Computed values

When AgCd2AlO4 (I-42m) is calculated with r2SCAN shifted to the HSE06 gap, the refractive index at 589 nm (across c) is 2.24 and the refractive index at 589 nm (along c) is 2.05.
We ran r2SCAN+U with independent particles and r2SCAN+U's gap on Ti2VO4 (Fdd2) and found that its spread of the onset of absorption between polarisations is 0.52 eV, its electronic permittivity by independent particles is 7.48, its absorption coefficient at 589 nm is 21.11 per μm and its limiting solar efficiency of a film 50 nm thick is 8.7 %.